- LiSbSe2 (space group Fddd, No. 70): r2SCAN meta-GGA unit cell volume 737.6 Å³, number of formula units Z 8
- strontium thiogallate (space group Cccm, No. 66): r2SCAN meta-GGA unit cell volume (Z = 4) 668.4 Å³, volume per atom 23.87 Å³